DFT results

Cu2In2Te3S (C2) by HSE06 + spin-orbit coupling → σ/τ (undoped, best-conducting axis, 600 K) 0.00081 ×10¹⁸ per Ω m s, σ/τ (undoped, best-conducting axis, 900 K) 0.024 ×10¹⁸ per Ω m s, undoped σ/τ along the second-best conducting axis at 600 K 0.00072 ×10¹⁸ per Ω m s, undoped σ/τ along the second-best conducting axis at 900 K 0.021 ×10¹⁸ per Ω m s, undoped electrical conductivity over relaxation time along the third principal axis at 600 K 0.00053 ×10¹⁸ per Ω m s, undoped electrical conductivity over relaxation time along the third principal axis at 900 K 0.016 ×10¹⁸ per Ω m s
KSmTe2 (R-3m, no. 166) by r2SCAN + spin-orbit coupling → 600 K conductivity-to-relaxation-time ratio (undoped) 4.1e-05 ×10¹⁸ per Ω m s, 900 K conductivity-to-relaxation-time ratio (undoped) 0.0041 ×10¹⁸ per Ω m s
BiSbTe (Pnma) by r2SCAN + spin-orbit coupling (remark: The undoped crystal's own electrons and holes change the coefficient by 10 μV/K or more up to 10²⁰ per cm³ at 300 K, up to 10²⁰ at 600 K and up to 10²¹ at 900 K, and the second set's often at heavier doping and lower temperature too. Those values, of which some even have their sign reversed, hang on the overlap, and on giving electrons and holes the same relaxation time. r2SCAN can close a real gap. HSE06 gives these bands no gap) → relaxation-time-normalized electrical conductivity of the undoped crystal parallel to the a axis at room temperature 14 ×10¹⁸ per Ω m s, relaxation-time-normalized electrical conductivity of the undoped crystal parallel to the a axis at 600 K 20 ×10¹⁸ per Ω m s, relaxation-time-normalized electrical conductivity of the undoped crystal parallel to the a axis at 900 K 26 ×10¹⁸ per Ω m s, b-axis electrical conductivity per relaxation time σ/τ of the undoped material at room temperature 21 ×10¹⁸ per Ω m s, b-axis electrical conductivity per relaxation time σ/τ of the undoped material at 600 K 30 ×10¹⁸ per Ω m s, b-axis electrical conductivity per relaxation time σ/τ of the undoped material at 900 K 42 ×10¹⁸ per Ω m s
MoS2 (P-6m2) by r2SCAN + spin-orbit coupling → 900 K conductivity-to-relaxation-time ratio (undoped) 0.0033 ×10¹⁸ per Ω m s